DFT results

| Compound | Symmetry | Case | Theory | Remark | Result |
|---|---|---|---|---|---|
| ruthenium trioxide | #182 | - | r2SCAN | - | intraband plasma frequency Ω_p 2.4 eV; square root of the mean-square Fermi velocity 0.27 ×10⁶ m/s; spin-summed density of states at the Fermi energy 0.31 per eV per atom; λ 0.26; electron-phonon coupling parameter for transport 0.26; phonon energy at 50% of the integrated transport EPC strength λ_tr 49 meV |
| NaCu2TeCl8 | P-1 | - | r2SCAN+U+rVV10 | - | volume per atom 24.3 Å3/atom |
| BaDy2PdO5 | #127 | V(Pd) defect | r2SCAN with HSE06 band edges | further charges may be stable | luminescence band width at 300 K for capture of an electron by the defect with charge -1 0.64 eV |
| Zn3In2O4 | #164 | - | r2SCAN | - | volume per atom 14.4 Å3/atom |
| TlMg2SbO6 | #148 | - | HSE06 | - | computed E_g^dir 3.19 eV |
| SrHfSi2O7 | #5 | - | r2SCAN | - | ratio of bulk modulus to shear modulus 2.13; longitudinal acoustic velocity 6.78 km/s; transverse speed of sound 3.65 km/s; average sound velocity 4.07 km/s; Θ_D 518 K; minimal lattice thermal conductivity (k_min) 1.4 W m-1 K-1 |
| CaY2Pt3 | #123 | - | PBEsol | - | lowest zone-centre optic mode frequency (negative when imaginary) 50.82 1/cm; 300 K lattice-scattering resistivity in the basal plane 8.290 μΩ-cm; phonon resistivity ρ_ph parallel to c at T = 300 K 8.703 μΩ-cm; λ_ep 0.245; electron mean free path at 300 K 13.37 nm |
| KMn2O(HPO4)(PO4) | #11 | - | r2SCAN+SOC | - | MCA constant 0.20 MJ/m³; magnetocrystalline anisotropy (MCA) 0.12 meV per magnetic atom; anisotropy field 1.0 T; magnetic hardness parameter √(K/(μ₀M_s²)) 0.99; BH_max limit 52 kJ/m³; spin-only saturation magnetization μ₀M_s 0.51 T |
| TiNiAl2 | P4/mmm | - | r2SCAN | - | unit cell dimension a 2.843 Å; length of lattice vector c 6.845 Å; crystallographic density D_x 4.817 g/cm3; mean NN distance 2.562 Å |
| Ca4Ce3NpN8 | #166 | - | r2SCAN shifted to the HSE06 gap | - | refractive index extrapolated to infinite wavelength 2.73; high-frequency relative permittivity 7.44; real refractive index (589 nm) 3.20; birefringence in the long-wavelength limit 0.284; refractive-index anisotropy at 589 nm 0.987; energy at which direct absorption first reaches 1 per micrometre 1.83 eV |
| interface between Zr5Si3 and AlGaAs2 (001) | - | - | r2SCAN | - | areal energy density of the interface 0.316 J/m^2 |
| Na2MgZnSb2 | Ibam | 121Sb Mössbauer spectrum | r2SCAN+rVV10 | - | Sb Mössbauer isomer shift with respect to InSb 0.97 mm/s; eQV_zz(Sb) 3.58 mm/s; main component V_zz of the EFG tensor at Sb -8.16 ×10²¹ V/m²; Sb quadrupolar asymmetry parameter η_Q 0.60 |